First-principles data

Task: estimate the r2SCAN result for AgCdF4 [I4/mcm].
Answer: mean electron effective mass 28.00 m_e

Q: What does HSE06 give for GdSc3(BO3)4 [R32]?
A: The calculated least direct gap is 6.72 eV.